Simulation summary

## AlHf4N4 (I4/m)
PET-OMat-S (machine-learned potential) results
cell volume V: 225.1 Å³
number of atoms in the cell: 18

## RbCr2F6 (P212121)
r²SCAN+U results
cell volume V: 616.7 Å³
number of atoms in the cell: 36